When K2SiP2 (Ibam) is calculated with r²SCAN+rVV10, the net magnetic moment is 0.00 μB per formula unit. When AgCeGe (P63mc, no. 186) is calculated with HISS (remark: other calculations of this phase find no net moment), the net magnetic moment is 1.01 μB per formula unit. We ran DFT-r2SCAN on BaTl4S7 (Pmn21, no. 31) and found that its net magnetic moment is 0.00 μB per formula unit. When PaAcO4 (Cmc21, no. 36) is calculated with r²SCAN+rVV10, the net magnetic moment is 0.00 μB per formula unit. When CrCuSe4 (P21/c, no. 14) is calculated with DFT-r2SCAN, the net magnetic moment is 0.00 μB per formula unit. We ran DFT-r2SCAN on Au2CuMg3Ho3H3 (P-62m, no. 189) (remark: 4f moments left out) and found that its net magnetic moment is 0.00 μB per formula unit. We ran DFT-r2SCAN on NiVGe (Pnma, no. 62) and found that its net magnetic moment is 0.00 μB per formula unit. We ran DFT-r2SCAN on CuMnTaO4 (P4322) and found that its net magnetic moment is 0.00 μB per formula unit.